With a learned potential, quasi-harmonic to first order, on a structure that the potential relaxed and DFT didn't, we obtain for Ca₃Au₄Zn₂Ga₅ (Immm, #71) a MLIP-predicted CLTE at T = 300 K, averaged over the three axes of 16.8 ×10⁻⁶ K⁻¹, a Grüneisen γ (300 K, ML potential) of 1.86, a thermal pressure coefficient at 300 K from a machine-learning potential of 3.88 MPa/K, an αa(300 K) from a machine-learned interatomic potential of 15.6 ×10⁻⁶ K⁻¹, a coefficient of thermal expansion in the b direction at 300 K calculated with a machine learning interatomic potential of 4.5 ×10⁻⁶ K⁻¹ and a linear thermal expansion coefficient αc at 300 K calculated with a machine learning interatomic potential of 30.2 ×10⁻⁶ K⁻¹.

Calculations on Zr₅Rh₃N (P6₃/mcm, #193) with a learned potential, quasi-harmonic to first order, on a structure that the potential relaxed and DFT didn't yield a MLIP-predicted CLTE at T = 300 K, averaged over the three axes of 9.0 ×10⁻⁶ K⁻¹, a mean linear thermal expansion coefficient from 300 to 1000 K predicted by a machine-learning potential of 9.4 ×10⁻⁶ K⁻¹, a Grüneisen γ (300 K, ML potential) of 2.04, a thermal pressure coefficient at 300 K from a machine-learning potential of 4.64 MPa/K, an αa(300 K) from a machine-learned interatomic potential of 5.0 ×10⁻⁶ K⁻¹ and a coefficient of thermal expansion in the b direction at 300 K calculated with a machine learning interatomic potential of 5.0 ×10⁻⁶ K⁻¹.

Calculations on ScZrN₂ (P4/mmm, #123) with PET-OMAD, quasi-harmonic to first order (on a structure that the potential relaxed and DFT didn't) yield a MLIP-predicted CLTE at T = 300 K, averaged over the three axes of 5.7 ×10⁻⁶ K⁻¹, a mean linear thermal expansion coefficient from 300 to 1000 K predicted by a machine-learning potential of 6.8 ×10⁻⁶ K⁻¹, an αa(300 K) from a machine-learned interatomic potential of 5.9 ×10⁻⁶ K⁻¹, a coefficient of thermal expansion in the b direction at 300 K calculated with a machine learning interatomic potential of 5.9 ×10⁻⁶ K⁻¹ and a linear thermal expansion coefficient αc at 300 K calculated with a machine learning interatomic potential of 5.3 ×10⁻⁶ K⁻¹.

Calculations on Lu₂HfO₅ (Cmcm, #63) with PET-OMat, quasi-harmonic to first order, on a structure that the potential relaxed and DFT didn't yield a MLIP-predicted CLTE at T = 300 K, averaged over the three axes of 4.3 ×10⁻⁶ K⁻¹, a mean linear thermal expansion coefficient from 300 to 1000 K predicted by a machine-learning potential of 5.5 ×10⁻⁶ K⁻¹, a Grüneisen γ (300 K, ML potential) of 0.88, a thermal pressure coefficient at 300 K from a machine-learning potential of 1.96 MPa/K, an αa(300 K) from a machine-learned interatomic potential of 9.8 ×10⁻⁶ K⁻¹ and a coefficient of thermal expansion in the b direction at 300 K calculated with a machine learning interatomic potential of 1.3 ×10⁻⁶ K⁻¹.